Calculated properties

* YbPt in Pm-3m: r2SCAN+rVV10 unit cell volume (2 atoms) 39.94 Å³
* MnZnCo2Se4 in P-42m: GGA-PBEsol (remark: doubtful) unit cell volume 157.6 Å³, number of formula units Z 1, volume per atom 19.70 Å³
* Pb4C3Ge in Amm2: GGA-PBEsol unit cell volume 344.9 Å³, number of atoms in the cell 16, volume per atom 21.56 Å³
* WSeTe in P-6m2: r2SCAN+rVV10 unit cell volume (6 atoms) 138.3 Å³